According to DFT (r2SCAN), Ti10Si3Sb3 in P-62m has an unscreened Drude plasma energy of 2.18 eV, a smallest principal value of unscreened ħω_p of 1.45 eV, a lowest-energy plasmon of 18.18 eV, a solar-weighted absorptance of an optically thick sample of 45 %, a visible transmittance T_vis at a film thickness of 10 nm of 25 % and a spectral width of the indefinite-permittivity range of 0.00 eV.